When Pa2O4S in R-3m is calculated with r²SCAN+rVV10, the unit cell volume (hexagonal axes, 42 atoms) is 684.2 Å³. We ran r²SCAN+rVV10 on orthorhombic K$_3$AuSn$_4$ in #59 and found that its unit cell volume (Z = 2) is 562.7 Å³ and its volume per atom is 35.17 Å³. When tetragonal OsGa$_3$ in #136 is calculated with PET-OMat-S (machine-learned potential), the unit cell volume (Z = 4) is 295.4 Å³ and the volume per atom is 18.46 Å³. When Sc3FeO in Pm-3m is calculated with r²SCAN+rVV10, the volume of the unit cell is 81.71 Å³ and the number of atoms in the cell is 5. We ran PBEsol on orthorhombic BaCaTi$_2$O$_6$ in #63 and found that its volume of the conventional unit cell (40 atoms) is 478.0 Å³. We ran SevenNet-0 (machine-learned potential) on tetragonal Ti$_2$Ta$_2$NbRu$_5$ in #123 and found that its cell volume (Z = 1) is 155.5 Å³ and its volume per atom is 15.55 Å³. We ran r²SCAN+rVV10 on orthorhombic TiAu$_5$ in #65 and found that its cell volume (Z = 2) is 204.3 Å³ and its volume per atom is 17.02 Å³. When K3BBi2 in C2/c is calculated with HSE06, the unit-cell volume is 946.2 Å³ and the number of atoms in the cell is 24.